Calculations on AgTi4S8 [P2/m] with r2SCAN+rVV10 yield a unit cell volume of 246.5 Å³ and a number of atoms in the cell of 13.
With DFT (PBEsol), we obtain for TiV3Cr8 [P-4m2] a unit cell volume of 148.0 Å³ and a number of atoms in the cell of 12.
With SevenNet-0 (machine-learned potential), we obtain for ZrHf$_{2}$Sr$_{3}$O$_{9}$ [P-3m1] a unit cell volume (Z = 1) of 215.9 Å³.
With DFT (PBE), we obtain for B$_{6}$AsP$_{2}$Sb$_{3}$ [P31m] a unit cell volume of 184.2 Å³ and a number of formula units Z of 1.